Simulation summary

orthorhombic ScIrSi (Pnma), valence-band holes | HSE06 + spin-orbit coupling | Seebeck coefficient at 900 K (doping 1e+18 per cm³): 2 μV/K | Seebeck coefficient at 900 K (doping 1e+19 per cm³): 3 μV/K | Seebeck coefficient at 900 K (doping 1e+20 per cm³): 10 μV/K | Seebeck coefficient at 900 K (doping 1e+21 per cm³): 50 μV/K
KNO₃-III, valence-band holes | r2SCAN + spin-orbit coupling | Seebeck coefficient at 900 K (doping 1e+18 per cm³): 819 μV/K | Seebeck coefficient at 900 K (doping 1e+19 per cm³): 620 μV/K | Seebeck coefficient at 900 K (doping 1e+20 per cm³): 422 μV/K | Seebeck coefficient at 900 K (doping 1e+21 per cm³): 226 μV/K
triclinic Hg₂P₂O₇·2H₂O (P1̄), conduction-band electrons | HSE06 + spin-orbit coupling | Seebeck coefficient at 900 K (doping 1e+18 per cm³): -551 μV/K | Seebeck coefficient at 900 K (doping 1e+19 per cm³): -354 μV/K | Seebeck coefficient at 900 K (doping 1e+20 per cm³): -170 μV/K
triclinic KHSeO₃ (P1̄), conduction-band electrons | HSE06 + spin-orbit coupling | Seebeck coefficient at 900 K (doping 1e+18 per cm³): -748 μV/K | Seebeck coefficient at 900 K (doping 1e+19 per cm³): -549 μV/K | Seebeck coefficient at 900 K (doping 1e+20 per cm³): -352 μV/K | Seebeck coefficient at 900 K (doping 1e+21 per cm³): -165 μV/K
C6H8BKN4 (Cmc21), electrons | r2SCAN + spin-orbit coupling | Seebeck coefficient at 900 K (doping 1e+18 per cm³): -723 μV/K | Seebeck coefficient at 900 K (doping 1e+19 per cm³): -525 μV/K | Seebeck coefficient at 900 K (doping 1e+20 per cm³): -328 μV/K | Seebeck coefficient at 900 K (doping 1e+21 per cm³): -138 μV/K
CdZnTe2 (Cm), holes | HSE06 + spin-orbit coupling | Seebeck coefficient at 900 K (doping 1e+18 per cm³): 612 μV/K | Seebeck coefficient at 900 K (doping 1e+19 per cm³): 414 μV/K | Seebeck coefficient at 900 K (doping 1e+20 per cm³): 226 μV/K | Seebeck coefficient at 900 K (doping 1e+21 per cm³): 81 μV/K
BiScO3 (C2/c), electrons | HSE06 + spin-orbit coupling | Seebeck coefficient at 900 K (doping 1e+18 per cm³): -582 μV/K | Seebeck coefficient at 900 K (doping 1e+19 per cm³): -385 μV/K | Seebeck coefficient at 900 K (doping 1e+20 per cm³): -199 μV/K | Seebeck coefficient at 900 K (doping 1e+21 per cm³): -80 μV/K
BaMg2Si2O7 (C2/c), electrons | r2SCAN + spin-orbit coupling | Seebeck coefficient at 900 K (doping 1e+18 per cm³): -530 μV/K | Seebeck coefficient at 900 K (doping 1e+19 per cm³): -334 μV/K | Seebeck coefficient at 900 K (doping 1e+20 per cm³): -152 μV/K
trigonal BaSr₂Te₃ (P3̄m1), conduction-band electrons | r2SCAN + spin-orbit coupling | Seebeck coefficient at 900 K (doping 1e+18 per cm³): -628 μV/K | Seebeck coefficient at 900 K (doping 1e+19 per cm³): -431 μV/K | Seebeck coefficient at 900 K (doping 1e+20 per cm³): -238 μV/K | Seebeck coefficient at 900 K (doping 1e+21 per cm³): -78 μV/K
Cd4TeSeS2 (I-42m), holes | HSE06 + spin-orbit coupling | Seebeck coefficient at 900 K (doping 1e+18 per cm³): 678 μV/K | Seebeck coefficient at 900 K (doping 1e+19 per cm³): 481 μV/K | Seebeck coefficient at 900 K (doping 1e+20 per cm³): 292 μV/K | Seebeck coefficient at 900 K (doping 1e+21 per cm³): 138 μV/K
monoclinic InSe (C2/m), valence-band holes | r2SCAN + spin-orbit coupling | Seebeck coefficient at 900 K (doping 1e+18 per cm³): 620 μV/K | Seebeck coefficient at 900 K (doping 1e+19 per cm³): 425 μV/K | Seebeck coefficient at 900 K (doping 1e+20 per cm³): 239 μV/K | Seebeck coefficient at 900 K (doping 1e+21 per cm³): 97 μV/K
tetragonal Ba₃Tb₂O₅Cl₂ (I4/mmm), conduction-band electrons | DFT-HSE06 | Seebeck coefficient at 900 K (doping 1e+18 per cm³): -593 μV/K | Seebeck coefficient at 900 K (doping 1e+19 per cm³): -396 μV/K | Seebeck coefficient at 900 K (doping 1e+20 per cm³): -207 μV/K | Seebeck coefficient at 900 K (doping 1e+21 per cm³): -72 μV/K
orthorhombic Ca₂InAlS₅ (Cmc2₁), conduction-band electrons | r2SCAN + spin-orbit coupling | Seebeck coefficient at 900 K (doping 1e+18 per cm³): -693 μV/K | Seebeck coefficient at 900 K (doping 1e+19 per cm³): -494 μV/K | Seebeck coefficient at 900 K (doping 1e+20 per cm³): -298 μV/K | Seebeck coefficient at 900 K (doping 1e+21 per cm³): -118 μV/K
tetragonal Ba₃Bi₂O₆ (I4/mmm), valence-band holes | HSE06 + spin-orbit coupling | Seebeck coefficient at 900 K (doping 1e+18 per cm³): 489 μV/K | Seebeck coefficient at 900 K (doping 1e+19 per cm³): 330 μV/K | Seebeck coefficient at 900 K (doping 1e+20 per cm³): 137 μV/K
Sb2TeSe2 (R3m), holes | HSE06 + spin-orbit coupling | Seebeck coefficient at 900 K (doping 1e+18 per cm³): 78 μV/K | Seebeck coefficient at 900 K (doping 1e+19 per cm³): 308 μV/K | Seebeck coefficient at 900 K (doping 1e+20 per cm³): 268 μV/K | Seebeck coefficient at 900 K (doping 1e+21 per cm³): 113 μV/K
rhombohedral Sr₆CaHf(BO₃)₆ (R3̄), valence-band holes | HSE06 + spin-orbit coupling (remark: The holes are so heavy that they may hop rather than move in bands, which the calculation assumes) | Seebeck coefficient at 900 K (doping 1e+18 per cm³): 847 μV/K | Seebeck coefficient at 900 K (doping 1e+19 per cm³): 648 μV/K | Seebeck coefficient at 900 K (doping 1e+20 per cm³): 450 μV/K | Seebeck coefficient at 900 K (doping 1e+21 per cm³): 252 μV/K
inverse spinel MgIn₂O₄ (P4₁22), conduction-band electrons | HSE06 + spin-orbit coupling | Seebeck coefficient at 900 K (doping 1e+18 per cm³): -467 μV/K | Seebeck coefficient at 900 K (doping 1e+19 per cm³): -273 μV/K | Seebeck coefficient at 900 K (doping 1e+20 per cm³): -108 μV/K
hexagonal Ba₃Pt₂ZrO₉ (P6₃/mmc), valence-band holes | r2SCAN + spin-orbit coupling | Seebeck coefficient at 900 K (doping 1e+18 per cm³): 802 μV/K | Seebeck coefficient at 900 K (doping 1e+19 per cm³): 604 μV/K | Seebeck coefficient at 900 K (doping 1e+20 per cm³): 406 μV/K | Seebeck coefficient at 900 K (doping 1e+21 per cm³): 207 μV/K
cubic YbPo (Fm3̄m), valence-band holes | r2SCAN + spin-orbit coupling (remark: The undoped crystal's own electrons and holes change the coefficient by 10 μV/K or more up to 10²¹ per cm³ at 300 K, up to 10²¹ at 600 K and up to 10²¹ at 900 K, and the second set's often at heavier doping and lower temperature too. Those values, of which some even have their sign reversed, hang on the overlap, and on giving electrons and holes the same relaxation time. r2SCAN can close a real gap. HSE06 gives these bands a gap of 0.45 eV; The holes are so heavy that they may hop rather than move in bands, which the calculation assumes) | Seebeck coefficient at 900 K (doping 1e+18 per cm³): -78 μV/K | Seebeck coefficient at 900 K (doping 1e+19 per cm³): -78 μV/K | Seebeck coefficient at 900 K (doping 1e+20 per cm³): -79 μV/K | Seebeck coefficient at 900 K (doping 1e+21 per cm³): -85 μV/K
tetragonal BaHBr (P4/nmm), valence-band holes | HSE06 + spin-orbit coupling | Seebeck coefficient at 900 K (doping 1e+18 per cm³): 683 μV/K | Seebeck coefficient at 900 K (doping 1e+19 per cm³): 485 μV/K | Seebeck coefficient at 900 K (doping 1e+20 per cm³): 292 μV/K | Seebeck coefficient at 900 K (doping 1e+21 per cm³): 132 μV/K
monoclinic Sr₂Hf₃O₈ (C2/m), conduction-band electrons | r2SCAN + spin-orbit coupling | Seebeck coefficient at 900 K (doping 1e+18 per cm³): -738 μV/K | Seebeck coefficient at 900 K (doping 1e+19 per cm³): -540 μV/K | Seebeck coefficient at 900 K (doping 1e+20 per cm³): -344 μV/K | Seebeck coefficient at 900 K (doping 1e+21 per cm³): -162 μV/K
2H-WS₂ (P6₃/mmc), conduction-band electrons | r2SCAN + spin-orbit coupling (remark: The undoped crystal's own electrons and holes change the coefficient by 10 μV/K or more up to 10¹⁸ per cm³ at 900 K, and the second set's often at heavier doping and lower temperature too. Those values hang on the gap, and on giving electrons and holes the same relaxation time. r2SCAN usually makes a gap too narrow. HSE06 gives these bands a gap of 1.60 eV) | Seebeck coefficient at 900 K (doping 1e+18 per cm³): -743 μV/K | Seebeck coefficient at 900 K (doping 1e+19 per cm³): -568 μV/K | Seebeck coefficient at 900 K (doping 1e+20 per cm³): -371 μV/K | Seebeck coefficient at 900 K (doping 1e+21 per cm³): -180 μV/K
Ba3ZnSb2O9 (P63/mmc), holes | r2SCAN + spin-orbit coupling | Seebeck coefficient at 900 K (doping 1e+18 per cm³): 829 μV/K | Seebeck coefficient at 900 K (doping 1e+19 per cm³): 630 μV/K | Seebeck coefficient at 900 K (doping 1e+20 per cm³): 432 μV/K | Seebeck coefficient at 900 K (doping 1e+21 per cm³): 235 μV/K
catangasite (Ca₃Ga₃TaSi₂O₁₄), conduction-band electrons | HSE06 + spin-orbit coupling | Seebeck coefficient at 900 K (doping 1e+18 per cm³): -649 μV/K | Seebeck coefficient at 900 K (doping 1e+19 per cm³): -452 μV/K | Seebeck coefficient at 900 K (doping 1e+20 per cm³): -260 μV/K | Seebeck coefficient at 900 K (doping 1e+21 per cm³): -93 μV/K